Simulation summary

- SrSn2Cl6·5H2O (C2/c), Sn on Sr's site, in equilibrium with the phases into which the crystal would decompose: r2SCAN+rVV10 with HSE06 band edges (remark: further charges may be stable) ΔE_f(q = 0) with the Fermi energy at the VBM 0.52 eV